DFT results

r2SCAN+rVV10 run on TaN(11-20) (P-62m)/Ba3In2O6(001) interface finished: shortest interatomic distance across the interface = 1.86 Å
r2SCAN+rVV10 run on ZrTe5(010)/GaAs(111)B interface finished: shortest interatomic distance across the interface = 2.66 Å, interfacial dipole energy = -0.156 eV
r2SCAN+rVV10 run on Ta4AlC3(0001)/Ba3P2O8(0001) interface finished: shortest interatomic distance across the interface = 3.31 Å, interfacial dipole energy = 1.33 eV
r2SCAN+rVV10 run on Zr5Te4(110)/GdGaO3(001) interface finished: shortest interatomic distance across the interface = 1.97 Å, interfacial dipole energy = 0.36 eV
r2SCAN+rVV10 run on ErAs(100)/SiC(110) (F-43m) interface finished: shortest interatomic distance across the interface = 2.05 Å, interfacial dipole energy = -1.00 eV
r2SCAN+rVV10 run on Fm-3m Co2MnSn(100) on R-3m KHoS2(10-14) finished: shortest interatomic distance across the interface = 2.34 Å, interfacial dipole energy = 1.38 eV
r2SCAN+rVV10 run on RuO2(100)/YF3(010) interface finished: shortest interatomic distance across the interface = 2.07 Å, interfacial dipole energy = -0.32 eV
r2SCAN+rVV10 run on ZrN(100)/K2PtS2(013) interface, coincidence cell 2 finished: shortest interatomic distance across the interface = 2.70 Å, interfacial dipole energy = -0.172 eV
r2SCAN+rVV10 run on Ti2AlN(0001)/La2O2Te(101) interface finished: shortest interatomic distance across the interface = 1.94 Å, interfacial dipole energy = 3.74 eV
r2SCAN+rVV10 run on SrPd2(110)/CaP(10-10) interface finished: shortest interatomic distance across the interface = 2.49 Å, interfacial dipole energy = 0.78 eV
r2SCAN+rVV10 run on Zr5Al3C(0001)/TmAu(111) interface finished: shortest interatomic distance across the interface = 2.42 Å
r2SCAN+rVV10 run on PdCoO2(01-15)/SnF4(001) interface finished: shortest interatomic distance across the interface = 1.84 Å, interfacial dipole energy = -2.81 eV